First-principles data

Within HSE06, LiMg3Ti7SiO16 in P1, #1 is found to have a conventional cell volume of 301.0 Å³ and a number of atoms in the cell of 28.

Tl2O2ClI in Pmm2 was studied in HSE06+D3(BJ), where its conventional cell volume equals 135.3 Å³ and its number of formula units Z equals 1.